Calculations on Ca2 Co1 Ni1 O12 Si4 (space group C2, #5) with HSE yield a computed VBM–CBM gap of 4.9 eV.

With r²SCAN, we obtain for Ga6 Mg2 Y1 (space group P6/mmm, #191) a real part ε<sub>1</sub> of the complex permittivity for 633 nm light of -13 and an optical dielectric constant (imaginary part, 633 nm) of 30.

Calculations on Br1 Rb4 Sb1 (space group C2/c, #15) with r²SCAN+rVV10 yield an average net Bader charge per Rb atom of 0.72 e, an average net Bader charge per Sb atom of -2.00 e and an average net Bader charge per Br atom of -0.89 e.

With HISS, we obtain for Mg1 Pd2 Ti1 (space group Immm, #71) an electronic DOS in a window of about ±0.4 eV centered on the Fermi energy of 0.575 states/eV per atom.

Calculations on orthorhombic Zn<sub>2</sub>SnO<sub>4</sub>(001) [spinel (100)] on a tetragonal GeO<sub>2</sub>(110) substrate with r²SCAN+rVV10 yield a shortest interatomic distance across the interface of 1.81 Å.

With r²SCAN+rVV10, we obtain for CuAu2F8 (space group P-1) a hole eff. mass (3° from [10−1]) of 1.7 m_e and a hole eff. mass (21° from [1−10]) of 22 m_e.

With r²SCAN+rVV10, we obtain for Mn1 S3 Sr2 (space group Pnma, #62) a MFP below which phonons contribute 50% of κ<sub>lat</sub> at 300 K (r²SCAN, BTE) of 24.6 nm and a four-phonon contribution to the total scattering rate of heat-carrying phonons at 300 K (BTE, r2SCAN) of 7.1 %.

With r²SCAN + spin-orbit coupling, we obtain for Be1 F6 Lu1 Rb1 (space group P2<sub>1</sub>/m, #11) a spin splitting of the valence band of 0.00 meV, a valence-band spin-splitting coefficient α of 0.00 eV Å, a spin splitting Δ<sub>CB</sub> of 0.00 meV and a conduction band spin splitting parameter α<sub>c</sub> of 0.00 eV Å.

With r²SCAN, we obtain for Cu1 Ga1 Ni2 Sc4 (space group R-3m, #166) an ω<sub>p</sub> of 4.16 eV, a √⟨v_F²⟩ of 4.36 ×10⁵ m/s, a ρλ of 12.8 ×10⁻¹⁶ Ω m², a lowest Drude plasma frequency of 4.08 eV, a largest intraband plasma frequency of 4.20 eV and a ρλ product along the best axis of 12.6 ×10⁻¹⁶ Ω m².

Calculations on Rh1 Ta1 Zr2 (space group P4/mmm, #123) with r²SCAN yield an interband contribution to ε<sub>2</sub> at 3 eV of 15 and an interband contribution to ε<sub>2</sub> at 5 eV of 13.

Calculations on P1 Rb1 S2 Se1 (space group Immm, #71) with r²SCAN+rVV10 yield a computed minimum direct band gap of 1.63 eV.

Calculations on cubic CaMn<sub>7</sub>O<sub>12</sub> with HSE yield a computed bandgap E<sub>g</sub> for a single spin orientation of 4.74 eV.

With r²SCAN+rVV10 with HSE06 band edges, we obtain for Fd-3m LuRh2(100) on I-42m Cu2WS4(001) (remark: this method failed a lab check: a barrier's change between two metals on one substrate) a φ<sub>Bn</sub> of 0.653 eV and a φ<sub>Bp</sub> of 1.65 eV.

Calculations on cubic TaN(100) on a tetragonal BPO<sub>4</sub>(100) substrate with r²SCAN+rVV10 (remark: this method failed a lab check: work of separation) yield a work of separation W<sub>sep</sub> of 0.88 J/m^2.

Calculations on Nb2 Pd5 Pt5 (space group C2/m, #12) with r²SCAN yield a L* of 84, a colour parameter a* of 0.00, a b* coordinate in CIELAB colour space of -2 and a chroma (C*<sub>ab</sub>) of 2.

With r²SCAN and r²SCAN+rVV10, we obtain for Ag1 Al1 Cd1 Te3 (space group Cm, #8) (remark: signs depend on the cell's orientation) an electro-optical coefficient r23 of -1.75 pm/V, an electro-optical coefficient r51 of 1.61 pm/V, an electro-optical coefficient r42 of -1.58 pm/V and an electro-optical coefficient r13 of 1.18 pm/V.

With r²SCAN+rVV10, we obtain for Si<sub>56</sub>H<sub>34</sub>C<sub>10</sub> glass (mass density 2.097 g cm⁻³) (remark: a learned potential made the glass; the alloy has partly unmixed) a harmonic specific heat at 500 K of 1.06 J/g·K and a harmonic specific heat at 600 K of 1.12 J/g·K.

Calculations on Ag1 Li1 Se3 Si1 Te1 Zn1 (space group P1, #1) with r²SCAN+SOC yield a V/N of 25 Å³/atom.

With r²SCAN+U+rVV10, we obtain for Cl6 Ge1 Tl1 V1 (space group P312, #149) a d<sub>NN</sub>(V–Cl) of 2.40 Å, a d<sub>NN</sub>(Ge–Cl) of 2.63 Å and a d<sub>NN</sub>(Tl–Cl) of 3.13 Å.

With r²SCAN, we obtain for CaHgSn (space group P63/mmc) a hyperbolic window width of 0.00 eV and an avg. Im ε<sub>inter</sub> for λ from 800 to 2500 nm of 30.

With r²SCAN+rVV10, we obtain for C<sub>13</sub>H<sub>9</sub>ClN<sub>2</sub>O<sub>2</sub> (space group P2<sub>1</sub>, #4) a 2p orbital population per C atom (occupied states) of 2.7, a carbon 2p band centre (filled states only, valence band top at zero) of -5.18 eV, a 1s orbital population per H atom (occupied states) of 0.7, a hydrogen 1s band centre (filled states only, valence band top at zero) of -6.24 eV, a 2p orbital population per O atom (occupied states) of 4.6 and an oxygen 2p band centre (filled states only, valence band top at zero) of -4.62 eV.

Calculations on the (013) face of Ho2 O6 W1 (space group P2/c, #13) with r²SCAN (remark: 4f levels left out) yield a VBM depth below vacuum of 6.6 eV.

With r²SCAN+rVV10, we obtain for Sr3Ac2UP6 (space group C2/m) an energy separation between the two highest valence bands of 0.16 eV.

Calculations on 2H β-GaSe (at 600 K) with r²SCAN+rVV10 yield a median velocity of phonons carrying heat along the worst-conducting direction of 1.0 km s⁻¹ and a median τ<sub>ph</sub> (heat carriers, lowest-κ direction) of 39 ps.